Calculated properties

Compound  Symmetry  Method  ΔE_f [eV atom⁻¹]
trigonal AlWCN  No. 156  r2SCAN  -0.34